r²SCAN with HSE06 band edges run on corundum-type Mg4Nb2O9, Cl substituting for O (ClO), at (x, y, z) = (0.03, 0.35, 0.92), Wyckoff 12g finished: number of unpaired electrons in the +1 charge state = 0.00, number of unpaired electrons in the 0 charge state = 1, number of unpaired electrons in the -1 charge state = 0.00
r²SCAN with HSE06 band edges run on Sr2SnO4 (space group Cmce, no. 64), Sb substituting for Sn (SbSn) (remark: further charges may be stable) finished: number of unpaired electrons in the +1 charge state = 0.00, number of unpaired electrons in the 0 charge state = 1
r²SCAN+rVV10 with HSE06 band edges run on RhSF (space group P3m1, no. 156), H interstitial (H(i)) finished: number of unpaired electrons in the +1 charge state = 0.00, number of unpaired electrons in the 0 charge state = 1, number of unpaired electrons in the -1 charge state = 0.00
r²SCAN with HSE06 band edges run on BeZnSi2P4 (space group I-4, no. 82), As substituting for Si (AsSi), 2d site at (0, 0.5, 0.75) finished: number of unpaired electrons in the +1 charge state = 0.00, number of unpaired electrons in the 0 charge state = 1
r²SCAN with HSE06 band edges run on monoclinic Cu2GeS3, Cu on the Ge site (CuGe) (remark: further charges may be stable) finished: number of unpaired electrons in the 0 charge state = 1, number of unpaired electrons in the -1 charge state = 2, number of unpaired electrons in the -2 charge state = 1
r²SCAN+rVV10 with HSE06 band edges run on Li3TlTiS4 (space group P-43m, no. 215), Co substituting for Li (CoLi) (remark: further charges may be stable) finished: number of unpaired electrons in the +1 charge state = 3, number of unpaired electrons in the 0 charge state = 2, number of unpaired electrons in the -1 charge state = 1
r²SCAN with HSE06 band edges run on CaTa2O(P4O13)(P2O7) (space group C2/m, no. 12), interstitial O (O(i)) finished: number of unpaired electrons in the +1 charge state = 1, number of unpaired electrons in the 0 charge state = 0.00, number of unpaired electrons in the -2 charge state = 0.00
r²SCAN with HSE06 band edges run on CaGa2P2 (space group P6_3/mmc, no. 194), S substituting for P (SP) finished: number of unpaired electrons in the +1 charge state = 0.00, number of unpaired electrons in the 0 charge state = 1, number of unpaired electrons in the -1 charge state = 0.00
r²SCAN with HSE06 band edges run on BiB3O6 (space group Pca2_1, no. 29), Pb substituting for Bi (PbBi) finished: number of unpaired electrons in the +1 charge state = 0.00, number of unpaired electrons in the 0 charge state = 1, number of unpaired electrons in the -1 charge state = 0.00
r²SCAN with HSE06 band edges run on ZnInGaO4 (space group R3m, no. 160), Bi substituting for Zn (BiZn) (remark: further charges may be stable) finished: number of unpaired electrons in the +3 charge state = 0.00, number of unpaired electrons in the +2 charge state = 1, number of unpaired electrons in the +1 charge state = 0.00
r²SCAN+rVV10 with HSE06 band edges run on Ba3TiS5 (space group I4/mcm), Cr on Ti's site finished: number of unpaired electrons in the +1 charge state = 1, number of unpaired electrons in the 0 charge state = 2, number of unpaired electrons in the -1 charge state = 3, number of unpaired electrons in the -2 charge state = 4
r²SCAN with HSE06 band edges run on BaCuScS3 (space group Cmcm, no. 63), Eu substituting for Cu (EuCu) (remark: further charges may be stable) finished: number of unpaired electrons in the +1 charge state = 7
r²SCAN+rVV10 with HSE06 band edges run on Si2SeS3 (space group Cm, no. 8), N substituting for Se (NSe) finished: number of unpaired electrons in the 0 charge state = 1, number of unpaired electrons in the -1 charge state = 0.00
r²SCAN with HSE06 band edges run on CrVO4-type InPO4, Mg substituting for In (MgIn) (remark: further charges may be stable) finished: number of unpaired electrons in the 0 charge state = 1, number of unpaired electrons in the -1 charge state = 0.00
r²SCAN+rVV10 with HSE06 band edges run on Au2(SeO3)2(SeO4) (space group Cmc2_1, no. 36), interstitial O (O(i)) finished: number of unpaired electrons in the +1 charge state = 1, number of unpaired electrons in the 0 charge state = 0.00
r²SCAN with HSE06 band edges run on sulvanite-type Cu3VSe4, vanadium on the Cu site (remark: further charges may be stable) finished: number of unpaired electrons in the +1 charge state = 3, number of unpaired electrons in the 0 charge state = 2